DFT results

DFT (PBE) gives β-AuCd a conventional cell volume of 39.05 Å³ and a number of atoms in the cell of 2.